DFT results

| Formula | Space group | Functional | Remark | Result |
|---|---|---|---|---|
| La5YSc2O12 | P1 | HSE | - | volume of the conventional unit cell 319.6 Å³; number of formula units Z 1; volume per atom 15.98 Å³ |
| Sn3Zr2TiO9 | Amm2 | GGA-PBEsol | - | volume of the conventional unit cell 409.6 Å³; number of formula units Z 2; volume per atom 13.65 Å³ |
| monoclinic As4Se4 | No. 14 | HSE06+D3 | - | volume of the conventional unit cell 781.4 Å³; number of atoms in the cell 32 |
| NdB6 | Pm-3m | r²SCAN | - | volume of the conventional unit cell (Z = 1) 70.35 Å³ |
| defect stannite HgIn2Te4 | - | BLYP | - | volume of the conventional unit cell (14 atoms) 569.7 Å³; volume per atom 40.69 Å³ |
| α-Cr | - | GGA-PBEsol | - | volume of the conventional unit cell (2 atoms) 22.33 Å³ |
| monoclinic BaSrBiSbO6 | No. 8 | HSE | - | volume of the conventional unit cell (Z = 2) 303.4 Å³ |
| HfW2O8 | P-3m1 | rVV10 | doubtful: it relaxed to a cell whose proportions differ from the given one's by over 8% | volume of the conventional unit cell 176.6 Å³; number of formula units Z 1 |
| tetragonal AuAlF5 | No. 85 | HSE06+D3(BJ) | - | volume of the conventional unit cell 207.0 Å³; number of formula units Z 2 |
| monoclinic SnSe3 | No. 11 | r²SCAN | - | volume of the conventional unit cell 230.1 Å³; number of atoms in the cell 8 |
| rhombohedral ZnZrO3 | No. 161 | MACE-MPA-0+D3(BJ) (machine-learned potential) | - | volume of the conventional unit cell (hexagonal axes) 359.2 Å³; number of atoms in the cell 30 |
| BaSrF2Br2 | R-3m | GGA-PBEsol | - | volume of the conventional unit cell (hexagonal axes) 503.5 Å³; number of atoms in the cell 18 |
| rhombohedral BaRhF6 | No. 166 | GGA-PBEsol | - | volume of the conventional unit cell (hexagonal axes, 24 atoms) 340.8 Å³; volume per atom 14.20 Å³ |
| monoclinic BaH4O2Br2 | No. 15 | MACE-MPA-0+D3(BJ) (machine-learned potential) | - | volume of the conventional unit cell 580.1 Å³; number of atoms in the cell 36 |
| monoclinic Mn2Be17 | No. 12 | r²SCAN | - | volume of the conventional unit cell (38 atoms) 323.0 Å³ |
| tetragonal ordered CdS0.5Se0.5 | No. 122 | PET-OMat-S (machine-learned potential) | - | volume of the conventional unit cell (16 atoms) 447.4 Å³ |
| YNbO4 | F-43m | GGA-PBEsol | - | volume of the conventional unit cell 762.4 Å³; number of formula units Z 4; volume per atom 31.77 Å³ |
| cubic Fe3Co4Si | No. 229 | r²SCAN | - | volume of the conventional unit cell (Z = 2) 180.0 Å³ |
| hexagonal SnZnS2 | No. 187 | rev-vdW-DF2 | - | volume of the conventional unit cell (Z = 2) 223.3 Å³ |
| SrAu2O4 | I41/a | GGA-PBEsol | - | volume of the conventional unit cell (Z = 4) 387.3 Å³ |
| PtNiGe2 | Pmn21 | GGA-PBEsol | - | volume of the conventional unit cell (Z = 2) 117.8 Å³ |
| rhombohedral LiInTi2O6 | No. 146 | GGA-PBEsol | - | volume of the conventional unit cell (hexagonal axes, 30 atoms) 322.6 Å³; volume per atom 10.75 Å³ |
| Ti4MoCo3 | P4/mmm | PET-OMat-S (machine-learned potential) | - | volume of the conventional unit cell (Z = 1) 110.9 Å³ |
| tetragonal Cu3CrS4 | No. 121 | r²SCAN | - | volume of the conventional unit cell 281.4 Å³; number of atoms in the cell 16; volume per atom 17.59 Å³ |